| Compound | Symmetry | Method | Remark | Magnetic moment [μB per formula unit] |
|---|---|---|---|---|
| monoclinic WMnSe4 | C2/m, monoclinic | r²SCAN+rVV10 | another spin order may be lower | 2.61 |
| BaHf(BO3)2 | R-3c | r²SCAN+rVV10 | - | 0.00 |
| trigonal AuGe2Te3 | P-3m1, trigonal | r²SCAN | - | 0.00 |
| orthorhombic K2CuAs | Cmcm, orthorhombic | r²SCAN | - | 0.00 |
| orthorhombic SrRh2B2 | Fddd, orthorhombic | r²SCAN | - | 0.00 |
| tetragonal ZrZnAl2 | P42/mmc, tetragonal | r²SCAN | - | 0.00 |
| trigonal EuMg2Sb2 | P-3m1, trigonal | PBE0 | in its own antiferromagnetic order | 0.00 |
| Mg2CoH5 | I4mm | r²SCAN | - | 0.00 |
| NiO | Fm-3m | r²SCANh | - | 0.00 |
| orthorhombic W3NiB3 | Cmcm, orthorhombic | r²SCAN | - | 0.00 |
| cubic CsLiSO4 | F-43m, cubic | HSE06 | - | 0.00 |
| orthorhombic TbMn4Fe8 | Fmm2, orthorhombic | r²SCAN | 4f moments left out | 19.25 |
| orthorhombic CuMn2Cr2O8 | Imm2, orthorhombic | r²SCAN | the magnetic order is undecided | 11.00 |
| Cu2Sb-type MnAlGe | - | LDA | - | 2.05 |
| beta-Li2TiO3 | C2/c, monoclinic | HSE06 | - | 0.00 |
| BaRhAsO6 | P312 | HSE06 | other calculations of this phase find no net moment | 2.00 |
| orthorhombic Li4MgN2 | Immm, orthorhombic | r²SCAN | - | 0.00 |
| triclinic LiMoO2 | P-1, triclinic | HSE06 | - | 0.00 |
| monoclinic RbLiPuBr5 | C2/c, monoclinic | r²SCAN+rVV10 | - | 5.00 |
| tetragonal LaPtGe | I41md, tetragonal | r²SCAN | - | 0.00 |
| tetragonal MnFe2ZnC | P4/mmm, tetragonal | r²SCAN | - | 0.00 |
| Co4NiCu | P-6 | r²SCAN | - | 8.08 |
| orthorhombic NaBe2BC2 | Pnma, orthorhombic | r²SCAN | - | 0.00 |
| tetragonal RhNiAg2 | P4/mmm, tetragonal | PBEsol | another spin order may be lower | 0.99 |